DFT results

Compound & Space group & Functional & Result \\
\hline
SrTi$_{2}$Nb$_{2}$O$_{6}$ & P4/mmm, No. 123 & r2SCAN+U & unscreened plasma energy of free electrons 1.94 eV; least unscreened plasma energy over polarisations 0.93 eV; lowest plasmon 1.03 eV; width of clear window above plasmon 0.00 eV; sunlight absorbed by an opaque piece 59 %; daylight through a 10 nm film 36 % \\
BaRh$_{3}$In$_{2}$ & P6/mmm, No. 191 & r2SCAN & unscreened plasma energy of free electrons 4.78 eV; least unscreened plasma energy over polarisations 3.26 eV; lowest plasmon 10.31 eV; plasmonic quality −ε1/ε2 at 633 nm 0.28; sunlight absorbed by an opaque piece 40 %; daylight through a 10 nm film 34 % \\
RhAg7 & Fm-3m & r2SCAN & unscreened plasma energy of free electrons 5.22 eV; plasmonic quality −ε1/ε2 at 633 nm 0.97; sunlight absorbed by an opaque piece 29 %; daylight through a 10 nm film 24 %; mean interband ε2 from 800 to 2500 nm 36 \\
Mg5ZnIn8 & I-4 & r2SCAN & unscreened plasma energy of free electrons 5.45 eV; least unscreened plasma energy over polarisations 4.30 eV; lowest plasmon 11.30 eV; plasmonic quality −ε1/ε2 at 633 nm 1.4; sunlight absorbed by an opaque piece 16 %; daylight through a 10 nm film 14 % \\
CaLaMg$_{4}$Ir$_{2}$ & Amm2, No. 38 & r2SCAN & unscreened plasma energy of free electrons 3.44 eV; least unscreened plasma energy over polarisations 2.62 eV; lowest plasmon 10.55 eV; plasmonic quality −ε1/ε2 at 633 nm 0.15; sunlight absorbed by an opaque piece 42 %; daylight through a 10 nm film 31 % \\
Zr$_{3}$PdPt$_{2}$In$_{2}$Ga & Amm2, No. 38 & r2SCAN & unscreened plasma energy of free electrons 2.84 eV; least unscreened plasma energy over polarisations 0.85 eV; lowest plasmon 14.39 eV; sunlight absorbed by an opaque piece 45 %; daylight through a 10 nm film 16 %; width of hyperbolic range 0.34 eV \\
NiPd3Ge4 & Pm & r2SCAN & unscreened plasma energy of free electrons 4.94 eV; least unscreened plasma energy over polarisations 4.39 eV; lowest plasmon 17.90 eV; sunlight absorbed by an opaque piece 41 %; daylight through a 10 nm film 20 %; width of hyperbolic range 0.00 eV \\
CoPd4Pt5 & P4/mmm & r2SCAN & unscreened plasma energy of free electrons 6.36 eV; least unscreened plasma energy over polarisations 4.97 eV; plasmonic quality −ε1/ε2 at 633 nm 0.98; sunlight absorbed by an opaque piece 23 %; daylight through a 10 nm film 19 %; width of hyperbolic range 0.00 eV \\
TiW2 & Fmmm & r2SCAN & unscreened plasma energy of free electrons 6.23 eV; least unscreened plasma energy over polarisations 5.76 eV; lowest plasmon 15.49 eV; plasmonic quality −ε1/ε2 at 633 nm 0.05; sunlight absorbed by an opaque piece 38 %; daylight through a 10 nm film 21 % \\
Sc$_{4}$SnCBi & Cmcm, No. 63 & r2SCAN & unscreened plasma energy of free electrons 2.13 eV; least unscreened plasma energy over polarisations 2.01 eV; lowest plasmon 14.96 eV; sunlight absorbed by an opaque piece 55 %; daylight through a 10 nm film 29 %; width of hyperbolic range 0.00 eV \\
Ru2MnGa & P4/mmm & r2SCAN & unscreened plasma energy of free electrons 4.83 eV; least unscreened plasma energy over polarisations 4.67 eV; lowest plasmon 19.79 eV; sunlight absorbed by an opaque piece 41 %; daylight through a 10 nm film 23 %; width of hyperbolic range 0.00 eV \\
Ba2CuAu3Al4 & P-4m2 & r2SCAN & unscreened plasma energy of free electrons 4.10 eV; least unscreened plasma energy over polarisations 3.28 eV; lowest plasmon 10.98 eV; plasmonic quality −ε1/ε2 at 633 nm 0.58; sunlight absorbed by an opaque piece 34 %; daylight through a 10 nm film 28 % \\
Ba2CaGa3Sn4 & P-4m2 & r2SCAN & unscreened plasma energy of free electrons 3.81 eV; least unscreened plasma energy over polarisations 3.42 eV; lowest plasmon 11.24 eV; plasmonic quality −ε1/ε2 at 633 nm 0.15; sunlight absorbed by an opaque piece 41 %; daylight through a 10 nm film 24 % \\
La$_{3}$Ni$_{2}$Rh$_{2}$Ge$_{4}$ & Immm, No. 71 & r2SCAN & unscreened plasma energy of free electrons 3.48 eV; least unscreened plasma energy over polarisations 2.26 eV; lowest plasmon 14.52 eV; plasmonic quality −ε1/ε2 at 633 nm 0.03; sunlight absorbed by an opaque piece 44 %; daylight through a 10 nm film 33 % \\
DyAuIn & P-62m & r2SCAN & unscreened plasma energy of free electrons 3.40 eV; least unscreened plasma energy over polarisations 1.71 eV; lowest plasmon 12.60 eV; sunlight absorbed by an opaque piece 42 %; daylight through a 10 nm film 23 %; width of hyperbolic range 0.32 eV \\
Ra$_{4}$PoI$_{5}$ & Immm, No. 71 & r2SCAN+rVV10 & unscreened plasma energy of free electrons 1.75 eV; least unscreened plasma energy over polarisations 0.71 eV; lowest plasmon 0.99 eV; interband onset 0.94 eV; width of clear window above plasmon 0.00 eV; sunlight absorbed by an opaque piece 83 % \\
KCo$_{2}$S$_{2}$ & I4/mmm, No. 139 & r2SCAN & unscreened plasma energy of free electrons 2.07 eV; least unscreened plasma energy over polarisations 0.03 eV; lowest plasmon 0.70 eV; interband onset 0.74 eV; width of clear window above plasmon 0.04 eV; sunlight absorbed by an opaque piece 73 % \\
Sc$_{2}$PtAu & Fm-3m, No. 225 & r2SCAN & unscreened plasma energy of free electrons 6.17 eV; lowest plasmon 11.85 eV; plasmonic quality −ε1/ε2 at 633 nm 0.89; sunlight absorbed by an opaque piece 37 %; daylight through a 10 nm film 64 %; mean interband ε2 from 800 to 2500 nm 12 \\
Pd$_{2}$ZnIn & P4/mmm, No. 123 & r2SCAN & unscreened plasma energy of free electrons 7.74 eV; least unscreened plasma energy over polarisations 7.39 eV; lowest plasmon 11.99 eV; plasmonic quality −ε1/ε2 at 633 nm 2.0; sunlight absorbed by an opaque piece 26 %; daylight through a 10 nm film 60 % \\
LaIrZn$_{3}$ & Cmcm, No. 63 & r2SCAN & unscreened plasma energy of free electrons 4.24 eV; least unscreened plasma energy over polarisations 3.56 eV; lowest plasmon 12.39 eV; plasmonic quality −ε1/ε2 at 633 nm 0.46; sunlight absorbed by an opaque piece 36 %; daylight through a 10 nm film 29 % \\
LaNiSi & P213 & r2SCAN & unscreened plasma energy of free electrons 2.15 eV; lowest plasmon 13.71 eV; plasmonic quality −ε1/ε2 at 633 nm 0.18; sunlight absorbed by an opaque piece 45 %; daylight through a 10 nm film 26 %; mean interband ε2 from 800 to 2500 nm 28 \\
IrPd$_{2}$Sb$_{6}$ & P-31m, No. 162 & r2SCAN & unscreened plasma energy of free electrons 3.53 eV; least unscreened plasma energy over polarisations 3.30 eV; lowest plasmon 16.20 eV; sunlight absorbed by an opaque piece 41 %; daylight through a 10 nm film 13 %; width of hyperbolic range 0.00 eV \\
CoGe$_{2}$ & Cmce, No. 64 & r2SCAN & unscreened plasma energy of free electrons 3.70 eV; least unscreened plasma energy over polarisations 1.69 eV; sunlight absorbed by an opaque piece 47 %; daylight through a 10 nm film 25 %; mean interband ε2 from 800 to 2500 nm 30 \\
In$_{2}$Ga$_{6}$Sn & P-3m1, No. 164 & r2SCAN & unscreened plasma energy of free electrons 6.73 eV; least unscreened plasma energy over polarisations 6.17 eV; lowest plasmon 12.80 eV; plasmonic quality −ε1/ε2 at 633 nm 1.6; sunlight absorbed by an opaque piece 14 %; daylight through a 10 nm film 10 % \\